Simulation summary

Formula	Symmetry	Theory	Result
BaScSe2F	No. 123	r2SCAN	mean Bader charge (Ba) 1.49 e; mean Bader charge (Sc) 1.96 e; mean Bader charge (Se) -1.31 e; mean Bader charge (F) -0.83 e
Sc4Co3Ir	No. 47	r2SCAN	mean Bader charge (Sc) 1.48 e; mean Bader charge (Co) -1.30 e; mean Bader charge (Ir) -2.03 e
FrRb5Zn2O5	No. 8	r2SCAN	mean Bader charge (Fr) 0.78 e; mean Bader charge (Rb) 0.80 e; mean Bader charge (Zn) 1.06 e; mean Bader charge (O) -1.38 e
Rb3H2I	P-3m1	r2SCAN+rVV10	mean Bader charge (Rb) 0.79 e; mean Bader charge (H) -0.78 e; mean Bader charge (I) -0.81 e
Y2HgO4	No. 12	r2SCAN	mean Bader charge (Y) 2.23 e; mean Bader charge (Hg) 0.86 e; mean Bader charge (O) -1.33 e
Sc2MgZn	P4/mmm	r2SCAN	mean Bader charge (Sc) 1.22 e; mean Bader charge (Mg) -0.40 e; mean Bader charge (Zn) -2.03 e
LaYRhPd	No. 38	r2SCAN	mean Bader charge (La) 1.31 e; mean Bader charge (Y) 1.62 e; mean Bader charge (Rh) -1.54 e; mean Bader charge (Pd) -1.39 e
C9H7BrCuN3O2	P-1	r2SCAN+rVV10	mean Bader charge (Cu) 0.57 e; mean Bader charge (C) 0.45 e; mean Bader charge (O) -1.24 e; mean Bader charge (N) -0.99 e; mean Bader charge (H) 0.20 e; mean Bader charge (Br) -0.59 e
Cu3Ga2	C2/m	r2SCAN	mean Bader charge (Cu) -0.10 e; mean Bader charge (Ga) 0.14 e
Mg6NiPd5	No. 65	r2SCAN	mean Bader charge (Mg) 1.58 e; mean Bader charge (Ni) -1.25 e; mean Bader charge (Pd) -1.64 e
Ti2Ni9Al	No. 123	r2SCAN	mean Bader charge (Ti) 1.45 e; mean Bader charge (Ni) -0.55 e; mean Bader charge (Al) 2.02 e
Ca2ScZrO6	No. 14	r2SCAN	mean Bader charge (Ca) 1.60 e; mean Bader charge (Sc) 2.10 e; mean Bader charge (Zr) 2.63 e; mean Bader charge (O) -1.32 e
Ba3CuRu2O9	No. 11	r2SCAN	mean Bader charge (Ba) 1.62 e; mean Bader charge (Cu) 1.26 e; mean Bader charge (Ru) 2.00 e; mean Bader charge (O) -1.13 e
La4Al13	C2/m	r2SCAN	mean Bader charge (La) 1.25 e; mean Bader charge (Al) -0.34 e
GaVO3	No. 63	r2SCAN+U	mean Bader charge (Ga) 1.90 e; mean Bader charge (V) 1.97 e; mean Bader charge (O) -1.29 e
2H-TaS2	P63/mmc	r2SCAN+rVV10	mean Bader charge (Ta) 1.86 e; mean Bader charge (S) -0.93 e
Ta6Nb3Pt	No. 11	r2SCAN	mean Bader charge (Ta) 0.22 e; mean Bader charge (Nb) 0.16 e; mean Bader charge (Pt) -1.82 e
La4AsP2Te	P2/m	r2SCAN+rVV10	mean Bader charge (La) 1.65 e; mean Bader charge (As) -1.71 e; mean Bader charge (P) -1.79 e; mean Bader charge (Te) -1.31 e
Mo2CoPt8	No. 12	r2SCAN	mean Bader charge (Mo) 1.10 e; mean Bader charge (Co) 0.71 e; mean Bader charge (Pt) -0.36 e
MgAgAu4Al2	No. 166	r2SCAN	mean Bader charge (Mg) 1.64 e; mean Bader charge (Ag) 0.15 e; mean Bader charge (Au) -1.28 e; mean Bader charge (Al) 1.66 e
Mg5CrSe6	No. 12	r2SCAN	mean Bader charge (Mg) 1.69 e; mean Bader charge (Cr) 1.17 e; mean Bader charge (Se) -1.60 e
ScZrFe10	No. 47	r2SCAN	mean Bader charge (Sc) 1.60 e; mean Bader charge (Zr) 1.61 e; mean Bader charge (Fe) -0.32 e
BaPtCuIn5	Imm2	r2SCAN	mean Bader charge (Ba) 1.27 e; mean Bader charge (Pt) -1.36 e; mean Bader charge (Cu) -0.52 e; mean Bader charge (In) 0.12 e
CrTeSe	No. 156	r2SCAN+rVV10	mean Bader charge (Cr) 1.08 e; mean Bader charge (Te) -0.38 e; mean Bader charge (Se) -0.70 e